compound	space group	system	functional	result	expt.
Cu<sub>2</sub>La<sub>3</sub>	Fmmm, no. 69	-	HSE12s	density of states within about 0.4 eV of the Fermi energy 0.992 states/eV per atom	-
Y2FeGa6	Fm-3m	-	DFT-PBEsol	density of states within about 0.4 eV of the Fermi energy 0.462 states/eV per atom; electron spin polarization in an energy window around E<sub>F</sub> -39.32 %; highest spin magnetic moment among all atomic sites 1.574 Bohr magnetons; magnetocrystalline anisotropy energy (MAE, easy axis positive) 0.000 meV per atom; magnetocrystalline anisotropy energy density (positive for an easy axis) 0.000 MJ/m³; μ<sub>orb</sub> of the most magnetic element 0.078 Bohr magnetons	-
W2Al2S3O5	P1	-	DFT-PBEsol	density of states within about 0.4 eV of the Fermi energy 0.337 states/eV per atom; Hill shear modulus 62.81 GPa; E<sub>VRH</sub> 163.2 GPa; Γ-point frequency of the computational cell's topmost phonon branch 837.4 cm⁻¹; E<sub>mix</sub> (ref. WAlO<sub>4</sub> and WAlS<sub>4</sub>, both P21/c) 172.2 meV per atom; ν<sub>VRH</sub> 0.299	-
S<sub>4</sub>TiV	P2/m, no. 10	-	HSE06+D3(BJ)	density of states within about 0.4 eV of the Fermi energy 0.110 states/eV per atom; electron spin polarization in an energy window around E<sub>F</sub> 54.56 %; highest spin magnetic moment among all atomic sites 1.059 Bohr magnetons	-
BaBi<sub>3</sub>Ti	P6<sub>3</sub>/mmc, no. 194	-	BEEF-vdW	density of states within about 0.4 eV of the Fermi energy 0.654 states/eV per atom	-
Mo3NiB3	Cmcm	C substituting for B (next to 2 B), 1 in 18	DFT-PBEsol	density of states within about 0.4 eV of the Fermi energy 0.390 states/eV per atom	-
TaNbMoP3 (tantalum niobium molybdenum phosphide)	Amm2	-	DFT-PBEsol	density of states within about 0.4 eV of the Fermi energy 0.306 states/eV per atom	-
Co<sub>2</sub>PuSi<sub>2</sub>	Fmmm, no. 69	point defect Ni<sub>Co</sub>, sublattice concentration 1/12	DFT-PBEsol	density of states within about 0.4 eV of the Fermi energy 1.706 states/eV per atom; total magnetic moment per cell 0.000 Bohr magnetons; highest spin magnetic moment among all atomic sites 4.635 Bohr magnetons	-
Hf<sub>2</sub>HgN	P6<sub>3</sub>/mmc, no. 194	-	DFT (LDA)	density of states within about 0.4 eV of the Fermi energy 0.347 states/eV per atom	-
As<sub>5</sub>Ca<sub>4</sub>Sn<sub>3</sub>	Cm, no. 8	-	BEEF-vdW	density of states within about 0.4 eV of the Fermi energy 0.369 states/eV per atom	-
EuBi2O4Br	P4/mmm	Y substituting for Eu, 1 in 4	DFT-r2SCAN	density of states within about 0.4 eV of the Fermi energy 0.099 states/eV per atom; electron spin polarization in an energy window around E<sub>F</sub> 96.23 %; total magnetic moment per cell 18 Bohr magnetons; highest spin magnetic moment among all atomic sites 6.063 Bohr magnetons	-
Ge<sub>2</sub>InSr<sub>5</sub>	Fmmm, no. 69	-	DFT-PBEsol	density of states within about 0.4 eV of the Fermi energy 0.759 states/eV per atom	-
corundum-type O<sub>3</sub>V<sub>2</sub>	R-3c, no. 167	-	MS2	density of states within about 0.4 eV of the Fermi energy 0.272 states/eV per atom; electron spin polarization in an energy window around E<sub>F</sub> 97.42 %; highest spin magnetic moment among all atomic sites 1.864 Bohr magnetons	ordered moment = 1.2 μB (for V)
Ir<sub>2</sub>Ti<sub>3</sub>Zn<sub>3</sub>	P-62m, no. 189	point defect Zn<sub>i</sub><sup>0</sup>, supercell of 24 atoms	r2SCAN+SOC	density of states within about 0.4 eV of the Fermi energy 0.510 states/eV per atom	-
S<sub>4</sub>Se<sub>6</sub>Ti<sub>2</sub>V<sub>3</sub>	P3m1, no. 156	at the lattice parameters of Ti<sub>2</sub>Sn<sub>3</sub>S<sub>4</sub>Se<sub>6</sub>	r2SCAN+rVV10	density of states within about 0.4 eV of the Fermi energy 0.576 states/eV per atom; electron spin polarization in an energy window around E<sub>F</sub> 63.40 %; highest spin magnetic moment among all atomic sites 1.509 Bohr magnetons	-
MoPt2-type Pt<sub>2</sub>W	-	point defect In<sub>W</sub>, sublattice concentration 1/9	mBEEF	density of states within about 0.4 eV of the Fermi energy 0.513 states/eV per atom	-
IrSrZn<sub>2</sub>	Cm, no. 8	-	r2SCAN+rVV10	density of states within about 0.4 eV of the Fermi energy 0.459 states/eV per atom	-
Si	Pm-3m	started as Pm-3m	GFN1-xTB (tight binding)	density of states within about 0.4 eV of the Fermi energy 0.664 states/eV per atom	-
IrPdSc<sub>2</sub>	Cmmm, no. 65	-	DFT-r2SCAN	density of states within about 0.4 eV of the Fermi energy 0.513 states/eV per atom	-
SrCu2O3	Pmmn	-0.5% uniaxial strain along [001]	optB88-vdW	density of states within about 0.4 eV of the Fermi energy 0.297 states/eV per atom	-
In<sub>6</sub>Pd<sub>5</sub>	C2/m, no. 12	point defect Au<sub>Pd</sub> (site 3 of 3), sublattice concentration 1/15	SG4	density of states within about 0.4 eV of the Fermi energy 0.337 states/eV per atom	-
CCoPdY<sub>2</sub>	P4/mmm, no. 123	-	r2SCAN+rVV10	density of states within about 0.4 eV of the Fermi energy 0.455 states/eV per atom	-
AlC<sub>2</sub>Ti<sub>3</sub>	P6<sub>3</sub>/mmc, no. 194	-	HISS	density of states within about 0.4 eV of the Fermi energy 0.224 states/eV per atom	-
Pt5ZnAl2	Cmmm	-	HSE03	density of states within about 0.4 eV of the Fermi energy 0.161 states/eV per atom	-
AgPt<sub>7</sub>	Fm-3m, no. 225	point defect H<sub>i</sub><sup>0</sup>, supercell of 32 atoms	DFT (LDA)	density of states within about 0.4 eV of the Fermi energy 1.139 states/eV per atom	-
Ga8As3Sb5	Pm	-	DFT (LDA)	density of states within about 0.4 eV of the Fermi energy 0.053 states/eV per atom	-
O<sub>5</sub>Sr<sub>2</sub>Ti<sub>2</sub>	P4/mmm, no. 123	point defect V<sub>O</sub><sup>0</sup> (site 1 of 2), supercell of 36 atoms	SOGGA11	density of states within about 0.4 eV of the Fermi energy 0.374 states/eV per atom	-
BaMoF6	R-3	-	DFT-r2SCAN	density of states within about 0.4 eV of the Fermi energy 0.462 states/eV per atom; electron spin polarization in an energy window around E<sub>F</sub> 100 %; highest spin magnetic moment among all atomic sites 1.295 Bohr magnetons	-
Co<sub>2</sub>GeNi<sub>2</sub>Sn	Pmc2<sub>1</sub>, no. 26	-	BEEF-vdW	density of states within about 0.4 eV of the Fermi energy 0.889 states/eV per atom; electron spin polarization in an energy window around E<sub>F</sub> -32.26 %; highest spin magnetic moment among all atomic sites 0.536 Bohr magnetons	-
Gd<sub>2</sub>In	P6<sub>3</sub>/mmc, no. 194	-	DFT-HSE06	density of states within about 0.4 eV of the Fermi energy 0.704 states/eV per atom; electron spin polarization in an energy window around E<sub>F</sub> 42.45 %; highest spin magnetic moment among all atomic sites 7.469 Bohr magnetons	-
PbTi<sub>2</sub>	Cmcm, no. 63	-	DFT-PBEsol	density of states within about 0.4 eV of the Fermi energy 1.034 states/eV per atom	-
TaPtSSe3	P3m1	-	HSE06+D3(BJ)	density of states within about 0.4 eV of the Fermi energy 0.251 states/eV per atom	-